DFT (r2SCAN) run on AgNbO4Sr (P3) finished: volumetric mass density = 5.72 g cm⁻³, formation energy with respect to competing phases = 81 meV per atom, atomisation energy per atom = 5.67 eV atom⁻¹
DFT (r2SCAN) run on MgPtSn2 (Cmcm) finished: volumetric mass density = 8.85 g cm⁻³, formation energy with respect to competing phases = 141 meV per atom, atomisation energy per atom = 3.86 eV atom⁻¹, total DOS at the Fermi energy = 0.30 per eV per atom